Computed values

Sr6STeSe4 [C2/m]
functional: DFT-r2SCAN
cell volume (24 atoms): 754.0 Å³